Computed values

rhombohedral La$_{2}$PoI$_{2}$ (space group R-3m)
functional: r2SCAN+rVV10
volume of the conventional unit cell (hexagonal axes, 15 atoms): 595.2 Å³

rhombohedral Cd$_{2}$Zn$_{3}$S$_{4}$Se (space group R3m)
functional: PET-MAD-S 1.6 (machine-learned potential)
volume of the conventional unit cell (hexagonal axes): 673.4 Å³
number of atoms in the cell: 30
volume per atom: 22.45 Å³

PdAu5InSb (space group Amm2)
functional: r2SCAN
volume of the conventional unit cell (Z = 2): 296.0 Å³

tetragonal BaPtSn$_{3}$ (space group I4mm)
functional: r2SCAN
volume of the conventional unit cell: 271.3 Å³
number of atoms in the cell: 10

orthorhombic Ta$_{4}$Ru$_{3}$RhGa$_{2}$Al$_{2}$ (space group Imm2)
functional: r2SCAN
volume of the conventional unit cell: 363.0 Å³
number of atoms in the cell: 24

tetragonal ZnTiN$_{2}$ (space group I-42d)
functional: LDA
volume of the conventional unit cell: 184.5 Å³
number of formula units Z: 4
volume per atom: 11.53 Å³

tetragonal SrTi$_{2}$HfO$_{6}$ (space group P4/mmm)
functional: SevenNet-l3i5 (machine-learned potential)
volume of the conventional unit cell: 116.1 Å³
number of atoms in the cell: 10
volume per atom: 11.61 Å³

tetragonal Cs$_{2}$MnBr$_{4}$ (space group I4/mmm)
functional: MACE-MPA-0 (machine-learned potential)
remark: not the ground state
volume of the conventional unit cell (Z = 2): 554.6 Å³